DFT results

* orthorhombic LuPdGa2 (space group Cmcm): r²SCAN, for the best-conducting or the mean polarisation energy of the lowest-lying plasmon mode for the most conducting or the mean polarization 14.42 eV
* tetragonal Pt2ZnIn2Sn (space group P-4m2), wavelength: 633, thickness: 10: r²SCAN, for the best-conducting or the mean polarisation energy of the lowest-lying plasmon mode for the most conducting or the mean polarization 13.65 eV
* cubic Li2MgIr (space group P-43m): r²SCAN, for the best-conducting or the mean polarisation (remark: above a zero of ε1 at 0.84 eV that is too damped to count) energy of the lowest-lying plasmon mode for the most conducting or the mean polarization 6.70 eV
* tetragonal Sc2PtAu (space group P4/mmm): r²SCAN, for the best-conducting or the mean polarisation (remark: above a zero of ε1 at 2.40 eV that is too damped to count) energy of the lowest-lying plasmon mode for the most conducting or the mean polarization 12.43 eV
* tetragonal Hf2Nb3 (space group I4/mmm): r²SCAN, for the best-conducting or the mean polarisation energy of the lowest-lying plasmon mode for the most conducting or the mean polarization 12.95 eV
* trigonal ThSiI (space group P-3m1): r²SCAN+rVV10, for the best-conducting or the mean polarisation energy of the lowest-lying plasmon mode for the most conducting or the mean polarization 15.85 eV
* trigonal Pd3CuAl6 (space group P-3m1): r²SCAN, for the best-conducting or the mean polarisation energy of the lowest-lying plasmon mode for the most conducting or the mean polarization 16.62 eV
* trigonal Ca9P (space group P-3m1): r²SCAN, for the best-conducting or the mean polarisation energy of the lowest-lying plasmon mode for the most conducting or the mean polarization 3.74 eV